Calculated properties

Ni₃RhPt₂(103) surface in #123
functional: DFT (r2SCAN)
adsorption energy E_ads of O at the r2SCAN level: 0.20 eV